Calculated properties

Task: estimate the r2SCAN+rVV10 result for the VCl3 bilayer.
Answer: separation energy per unit area 0.205 J m⁻², interfacial shear stiffness 11.3 GPa/nm and vertical distance between the layers' facing surface atoms 3.06 Å

Q: What does r2SCAN with HSE06 band edges give for magnesium-site nickel in La2MgGeO6 (R-3) (remark: further charges may be stable)?
A: The E_ZPL (electron capture, initial charge +2) is 4.46 eV, the Franck–Condon shift for electron capture at charge +2 is 0.98 eV, the average phonon energy for electron capture in charge state +2 is 68 meV, the lower bound on the HR factor for electron capture at charge +2 is 14.4, the classical NMP barrier (e⁻ capture, initial charge state +2) is 3.08 eV and the photoluminescence peak energy for radiative recombination of a conduction-band electron with the defect in charge state +2 is 3.48 eV.

Q: What does r2SCAN give for Na6OSI2 (Fm-3m)?
A: The convex hull distance ΔE_hull is 25 meV/atom, the cohesive energy is 2.85 eV atom⁻¹, the ρ is 3.00 g/cm3 and the heat of formation with spin-orbit effects included is -1.371 eV atom⁻¹.

Q: What does r2SCAN with HSE06 band edges give for ErSi on BAs(110) (remark: this method failed a lab check: a barrier's change between two contacts on one III–V crystal; this method failed a lab check: a barrier's change between two nitrides or other such compounds on Si or Ge; 4f levels left out)?
A: The Schottky barrier height for electrons is 1.45 eV and the Schottky barrier height for holes is 0.314 eV.

Task: estimate the PET-OMat-S (machine-learned potential) result for neutral aluminum on the titanium site in Ti2Co3Al (P4/mmm) (vs. pure elements, 24 atoms/cell).
Answer: ΔEf -0.55 eV

Task: estimate the r2SCAN with HSE06 band edges result for interstitial Se in CuBSe2 (Pna21) (in the growth that favours it most).
Answer: formation energy (EF = Eg/2) 3.44 eV

Task: estimate the r2SCAN result for CaHg2 (P6/mmm).
Answer: Hg 5d orbital occupancy per atom 10 and centroid of the occupied Hg 5d PDOS (EF = 0) -7.63 eV

Task: estimate the r2SCAN+rVV10 result for CdSn2O2IBr (Cm).
Answer: E_form -1.13 eV atom⁻¹

Task: estimate the r2SCAN result for Sr7V4Te12O41 (P-1).
Answer: splitting of the top two valence bands 0.00 eV

Task: estimate the PBEsol result for Mg2HgCd2S5 (I-4m2) (at 1.5 GPa) (remark: doubtful).
Answer: average electronic part of the relative permittivity 5.925 and zero-frequency electronic refractive index (directional average) 2.434

Q: What does r2SCAN give for Cs2TlBiF6 (Fm-3m)?
A: The principal EFG component Vzz at the Cs site is 0.00 ×10²¹ V/m², the principal EFG component Vzz at the Tl site is 0.00 ×10²¹ V/m², the principal EFG component Vzz at the Bi site is 0.00 ×10²¹ V/m², the principal EFG component Vzz at the F site is 4.33 ×10²¹ V/m² and the EFG asymmetry parameter η at the F site is 0.00.

Q: What does r2SCAN+U give for Ba2Mn2F11 (P32)?
A: The ∂Eg/∂p is -22.8 meV/GPa, the theoretical band gap volume deformation potential is 0.91 eV, the theoretical derivative of the smallest direct gap with respect to ln V is 0.91 eV, the logarithmic volume derivative of the magnetic moment is 0.04 and the B is 40.0 GPa.

Q: What does r2SCAN give for Cu3Au2 (C2/m)?
A: The E_form is -0.03 eV atom⁻¹.

Task: estimate the r2SCAN+U result for TiSn2V3(PO4)6 (P1).
Answer: Bader partial charge averaged over Ti sites 2.53 e, Bader partial charge averaged over Sn sites 1.54 e, Bader partial charge averaged over V sites 2.17 e, Bader partial charge averaged over P sites 3.90 e and Bader partial charge averaged over O sites -1.48 e

Task: estimate the r2SCAN with HSE06 band edges result for interstitial H in Hf3ZrO8 (P-1) (in the growth that favours it most).
Answer: formation energy (EF = Eg/2) 1.00 eV

Q: What does r2SCAN+rVV10 give for C13H11NO5 (P-1)?
A: The mh* along a is 2.5 m₀ and the effective hole mass parallel to b is 6.5 m₀.

Task: estimate the r2SCAN+U result for K2AgCeBr6 (P21/c).
Answer: net magnetic moment μ 0.10 Bohr magnetons per atom

Task: estimate the PBEsol result for TiNiGa (P-62m) (biaxially strained by +1% in the (10-10) plane, cell otherwise fixed) (remark: without LO-TO splitting).
Answer: ω_max(Γ) 264 cm^-1

Q: What does r2SCAN give for CaNi6Si4 (P-6m2)?
A: The mean Ca Bader volume is 11.7 Å^3, the mean Ni Bader volume is 12.4 Å^3 and the mean Si Bader volume is 12.8 Å^3.

Q: What does r2SCAN give for RbCaPbF7 (Cmcm)?
A: The E_form is -3.00 eV atom⁻¹.

Task: estimate the r2SCAN result for Cu46Zr46Al8 glass (remark: a learned potential made the glass).
Answer: Kubo–Greenwood electrical resistivity at 300 K 172 μΩ cm

Task: estimate the HSE06 result for Sr3Y2UP6 (C2/m).
Answer: theoretical band gap Eg 1.39 eV

Q: What does r2SCAN+rVV10 give for C14H10CdN12S2 (P21/c)?
A: The effective hole mass for density of states calculations is 7.6 m₀, the VB effective density of states at 300 K is 5.3e+20 per cm³ and the splitting of the top two valence bands is 0.00 eV.

Task: estimate the PBEsol result for K2Cd2SnTe4 (C2/m).
Answer: static dielectric constant κ 24.9

Task: estimate the r2SCAN+rVV10 shifted to the HSE06 gap result for Ba3In2Sb4 (Pnnm).
Answer: refractive index along the a axis at 589 nm 3.84, index of refraction along b at a wavelength of 589 nm 4.25 and refractive index for 589 nm light polarised parallel to the c-axis 4.11

Task: estimate the r2SCAN with hybrid band edges result for the amorphous magnesium oxide/InAlAs2 heterojunction (remark: a learned potential made the glass; this method failed its lab check).
Answer: electron tunneling barrier 1.332 eV and hole tunneling barrier 2.968 eV

Task: estimate the r2SCAN+rVV10 result for CrTa2S6 (C2/m).
Answer: minimum Ta–S interatomic distance 2.36 Å and minimum Cr–S interatomic distance 2.40 Å

Q: What does r2SCAN give for NaBiWO4(SeO4) (I-4)?
A: The G is 32.9 GPa, the Young's modulus (Y) is 87.1 GPa, the Poisson's ratio (μ) is 0.32, the ρ is 6.61 g/cm3, the B is 81.2 GPa and the universal anisotropy is 0.40.

Task: estimate the r2SCANh result for K3AsS4 (I-42m).
Answer: theoretical band gap Eg 3.30 eV

Q: What does r2SCAN+U give for Ti5V2O13 (P-1)?
A: The theoretical smallest valence-to-conduction band separation at the same k-point is 1.22 eV.

Q: What does PBEsol give for B3As2Sb (Imm2) (ε_biax = -2.4% in the (010) plane) (remark: without LO-TO splitting)?
A: The ω_max(Γ) is 716 cm^-1.

Q: What does r2SCAN+rVV10 give for Ca3RhBi3 (Pnma)?
A: The ρ is 6.52 g/cm3, the energy relative to the most stable decomposition products is 89 meV/atom, the cohesive energy is 3.63 eV atom⁻¹ and the DOS at the Fermi level is 0.35 per eV per atom.